Calculated properties

orthorhombic perovskite lanthanum scandate was studied in PBE, where its unit cell volume (Z = 4) equals 270.6 Å³. Within PBE, GaAlNP (space group P3m1, No. 156) is found to have a unit-cell volume (Z = 1) of 63.72 Å³. Within HSE06, MoPt3 (space group P63/mmc, No. 194) is found to have a cell volume V of 120.4 Å³ and a number of atoms in the cell of 8. ZrS3 (space group P21/m) was studied in rev-vdW-DF2, where its volume of the unit cell (Z = 2) equals 165.7 Å³. Hf3VSi2 (space group Cmmm) was studied in r2SCAN, where its unit-cell volume (Z = 2) equals 206.1 Å³. Nb3Rh (space group Pm-3n) was studied in PBE, where its volume of the conventional unit cell equals 137.3 Å³ and its number of formula units Z equals 2. Within SCAN+rVV10, Ca2AlBiO6 (space group R3, No. 146) (remark: doubtful) is found to have a unit cell volume (hexagonal axes, Z = 3) of 352.4 Å³ and a volume per atom of 11.75 Å³. Sb3Ga2P5 (space group R3m) was studied in PET-OMat-S (machine-learned potential) (remark: doubtful: it relaxed to a cell whose proportions differ from the given one's by over 8%), where its volume of the conventional unit cell (hexagonal axes) equals 842.4 Å³ and its number of atoms in the cell equals 30. WSnS2Te2 (space group C2) was studied in r2SCAN, where its volume of the conventional unit cell equals 455.4 Å³ and its number of atoms in the cell equals 12. Within r2SCAN, Pt3Cd2P (space group P4132) is found to have a unit cell volume of 394.6 Å³ and a number of atoms in the cell of 24. Within r2SCAN, FeSi3 (space group Cmmm, No. 65) is found to have a unit cell volume of 214.4 Å³ and a number of atoms in the cell of 16. Within r2SCAN, YHf2Re6 (space group I41/amd, No. 141) is found to have a unit cell volume of 633.2 Å³, a number of atoms in the cell of 36 and a volume per atom of 17.59 Å³. Within r2SCAN, TiNi4Al3 (space group P4/mmm, No. 123) is found to have a unit cell volume of 97.28 Å³, a number of formula units Z of 1 and a volume per atom of 12.16 Å³. Within r2SCAN, Heusler Cu2TiIn (space group Fm-3m) is found to have a conventional cell volume of 238.1 Å³ and a number of atoms in the cell of 16. Ba4SbTe2I (space group Cmme, No. 67) was studied in r2SCAN, where its unit cell volume (32 atoms) equals 1429 Å³. Within HSE06, NiGaGe (space group P4/nmm, No. 129) is found to have a unit cell volume of 86.75 Å³ and a number of formula units Z of 2. Within r2SCAN, Pd3Au2In3 (space group P63/mcm, No. 193) is found to have a volume of the conventional unit cell (Z = 2) of 300.2 Å³. Within PET-OMAD-S+D3(BJ) (machine-learned potential), Mg2Ga2Te2Se3 (space group C2/m, No. 12) is found to have a unit cell volume of 435.1 Å³ and a number of formula units Z of 2. Within rVV10, VCrCo6 (space group P-6m2, No. 187) is found to have a volume of the unit cell (Z = 1) of 86.67 Å³ and a volume per atom of 10.83 Å³. manganese phosphorus triselenide (MnPSe3) (space group R-3, No. 148) was studied in BLYP (remark: it relaxed far from the starting structure), where its volume of the unit cell (hexagonal axes, Z = 6) equals 1463 Å³. Fe2CoAs3 (space group Cmc21, No. 36) was studied in r2SCAN, where its cell volume V (24 atoms) equals 340.3 Å³ and its volume per atom equals 14.18 Å³. Within HSE06, SrPtSiGe2 (space group Fmm2, No. 42) is found to have a unit cell volume of 394.8 Å³ and a number of atoms in the cell of 20. Within PBEsol, Cd6PbS3Te4 (space group R3m) is found to have a unit-cell volume (hexagonal axes) of 1307 Å³ and a number of formula units Z of 3. Within rev-vdW-DF2, Pb2La4I3 (space group P-3m1) is found to have a volume of the unit cell of 341.5 Å³ and a number of atoms in the cell of 9.